First-principles data

formula; space group; method; energy release (−ΔE) on reactive uptake of N₂ [eV per molecule]; gravimetric N₂ uptake in the first step [%]
SnCuCa₂GeAs; No. 11; DFT (r2SCAN); 1.55; 6.8